Calculated properties

SbSBr [Pnma] was studied in r2SCAN+D4, where its ¹²¹Sb NQR frequency ν2 (±3/2 ↔ ±5/2) equals 89.4 MHz.